With PBEsol+DMFT, we obtain for MoO₂I₂ (C2/c) (pressurized to 2 GPa) an electronic specific heat coefficient C_el/T of 2.035 mJ/(mol K²). Calculations on BaIn₂Sn (P2₁/m) with r²SCAN yield an energy above the ground-state hull of 55 meV per atom, a cohesive energy (E_coh) of 3.05 eV per atom, a DOS at E_F of 0.36 per eV per atom, a bare Sommerfeld coefficient of 3.44 mJ/(mol K²), a density of 6.09 g/cc and a ΔH_f (incl. SOC) of -0.530 eV per atom. Calculations on NbGe₃ (P1̄) with PET-MAD, harmonic, at constant volume, on a structure that the potential relaxed and DFT didn't yield a harmonic heat capacity at 298 K by a learned potential of 93.6 J/(mol K). With r2SCAN+U+rVV10, we obtain for MnBr₂ (P3̄m1) a constant-volume heat capacity at 50 K of 32.7 J/(mol K), a constant-volume heat capacity at 100 K of 57.3 J/(mol K), a constant-volume heat capacity at 200 K of 69.6 J/(mol K), a constant-volume heat capacity at 298 K of 72.3 J/(mol K), a constant-volume heat capacity at 600 K of 74.1 J/(mol K) and a constant-volume heat capacity at 1000 K of 74.7 J/(mol K). Experiment gives it a heat capacity of 75.31 J/(mol K) (298 K). Calculations on ScTi3N4 (R-3m) (double counting: fixed, bands: pbesol, kelvin: 600) with PBEsol+DMFT at 600 K with a fixed double counting yield a smaller of the magnetic-ion shares of the valence and conduction band edge states in DMFT, taken as 0 when no gap exists or a wide band sets it of 0.00 % and an electronic heat capacity coefficient by DMFT of 8.8 mJ/(mol K²). Calculations on Cu₁₀Sn₃ with 6 of 20 Cu atoms replaced by Au and 2 of 6 Sn atoms by Al with r²SCAN yield a relative formation volume of -4.57 %, a formation enthalpy of -0.0662 eV/atom and an energy above the convex hull of competing phases of 0.068 eV/atom. With r²SCAN, we obtain for CuSiSbS (R3m) a minimum optical phonon frequency ω_min at the Γ point (imaginary modes negative) of 64.01 cm⁻¹, an average linear thermal expansion coefficient at 300 K of 9.650 ×10⁻⁶ K⁻¹, a linear thermal expansion coefficient perpendicular to the c axis at 300 K of 9.933 ×10⁻⁶ K⁻¹, a linear thermal expansivity along c at 300 K of 9.083 ×10⁻⁶ K⁻¹, a Gruneisen gamma at 300 K of 1.195 and a C_p at 300 K of 90.68 J/(mol K). With PET-OMAD-S (machine-learned potential), we obtain for TaPd (P4/mmm) a minimum optical phonon frequency ω_min at the Γ point (imaginary modes negative) of 123.8 cm⁻¹, an average linear thermal expansion coefficient at 300 K of 11.08 ×10⁻⁶ K⁻¹, a linear thermal expansion coefficient perpendicular to the c axis at 300 K of 12.86 ×10⁻⁶ K⁻¹, a linear thermal expansivity along c at 300 K of 7.503 ×10⁻⁶ K⁻¹, a Gruneisen gamma at 300 K of 2.541 and a C_p at 300 K of 49.28 J/(mol K). With PET-MAD, harmonic, on a structure that the potential relaxed and DFT didn't, we obtain for Hf3WN6 (Ibca) an edge ratio ν_high/ν_low of the lowest-lying vibrational band gap predicted by an ML potential (1 for a gapless spectrum) of 1.1, a zero-point vibrational energy (ZPVE) from a machine-learning interatomic potential of 70.1 meV per atom and a MLIP vibrational entropy S_vib at 298 K of 198 J/(mol K). With PBEsol+DMFT, we obtain for Ta₃Fe₂ (I4/mmm) an electronic specific heat coefficient C_el/T of 80.90 mJ/(mol K²). Calculations on Ta₆FeAl (Pm3̄) with r²SCAN yield an energy above the ground-state hull of 66 meV per atom, a cohesive energy (E_coh) of 7.08 eV per atom, a DOS at E_F of 0.72 per eV per atom, a bare Sommerfeld coefficient of 13.52 mJ/(mol K²), a density of 14.37 g/cc and a ΔH_f (incl. SOC) of -0.079 eV per atom. Calculations on Zr3Fe2Si3 (Cmcm) with r²SCAN yield a constant-volume heat capacity at 50 K of 28.8 J/(mol K), a constant-volume heat capacity at 100 K of 91.2 J/(mol K), a constant-volume heat capacity at 200 K of 155.2 J/(mol K), a constant-volume heat capacity at 298 K of 176.8 J/(mol K), a constant-volume heat capacity at 600 K of 193.6 J/(mol K) and a constant-volume heat capacity at 1000 K of 197.6 J/(mol K).